Computed values

Crystal & Space group & Case & Functional & Remark & Result \\
\hline
triclinic In2O5P & P-1 & In vacancy (V(In)), 2i site, fractional coordinates 0.07, 0.29, 0.01, growth regime where this defect forms most readily & r2SCAN with HSE06 band edges & further charges may be stable & E_f(q = +1, E_F = E_VBM) 2.50 eV; E_f(q = 0, E_F = E_VBM) 3.43 eV; E_f(q = -1, E_F = E_VBM) 4.82 eV; E_f(q = -2, E_F = E_VBM) 7.12 eV; E_f(q = -3, E_F = E_VBM) 9.65 eV \\
rhombohedral Au5W & R32 & - & DFT-PBEsol & doubtful: the cells may be in different spin or electronic states, so their differences needn't come from the stated change & ρ × λ parallel to the c axis 10.26 10⁻¹⁶ Ω m² \\
orthorhombic CoNa2Se2 & Ibam & - & hybrid DFT (HSE06) & - & computed E_g^dir 3.23 eV \\
BaSrInRh3O8 & R3m & - & PBE0-1/3 & - & compression modulus 134 GPa \\